According to vdW-DF-cx, Sb4(BO4)(PO4)3 [Cm] has a cell volume of 586.1 Å³ and a number of atoms in the cell of 48.
According to r2SCAN, Ba₂TaSbO₆ [#146] has a cell volume (hexagonal axes, 30 atoms) of 483.9 Å³.
At the r2SCAN level, PuMnRuSi2 [I-4m2] shows a cell volume of 166.0 Å³ and a number of formula units Z of 2.
At the r2SCAN level, Sc3P2 [Pnma] shows a unit cell volume of 380.6 Å³ and a number of atoms in the cell of 20.
At the PBE+D3(BJ) level, W₃HfS₈ [#187] shows a unit cell volume of 219.3 Å³ and a number of formula units Z of 1.
According to optB86b-vdW, RbLiO [#129] has a volume of the conventional unit cell of 91.74 Å³ and a number of atoms in the cell of 6.
According to r²SCAN+rVV10, Cs₂Cu₂TiS₄ [#132] has a cell volume of 434.7 Å³ and a number of atoms in the cell of 18.
At the rev-vdW-DF2 level, SbB₇N₈ [#38] shows a conventional cell volume of 323.6 Å³ and a number of formula units Z of 2.
At the MACE-MPA-0 (machine-learned potential) level, Pd₄PtGe [#187] shows a unit cell volume of 93.49 Å³ and a number of formula units Z of 1.
According to PBEsol, ordered CdSnS₁.₅Te₀.₅ [#8] has a unit cell volume of 376.7 Å³ and a number of atoms in the cell of 16.
According to MACE-MPA-0 (machine-learned potential), Au₆InAl [#123] has a cell volume of 144.6 Å³ and a number of formula units Z of 1.
According to LDA, ordered Mg₀.₅Zn₀.₅NaF₃ [#225] has a volume of the conventional unit cell of 464.1 Å³ and a number of atoms in the cell of 40.
According to PBEsol, MnCoP [#62] has a unit cell volume (Z = 4) of 130.0 Å³.
According to SevenNet-0 (machine-learned potential), NiAs-type ScTe [P63/mmc] has a unit cell volume of 102.4 Å³ and a number of formula units Z of 2.
According to r2SCAN, LaScPt₂Ga [#119] has a cell volume of 210.1 Å³ and a number of formula units Z of 2.
According to GAM, Sr₂AuSb [#123] has a volume of the unit cell of 132.0 Å³ and a number of atoms in the cell of 4.